DFT results

| formula | space group | case | theory | ΔE$_f$ [eV] |
|---|---|---|---|---|
| Be2SiO4 | R-3 | neutral Si vacancy, Si-rich | r2SCAN | 14.35 |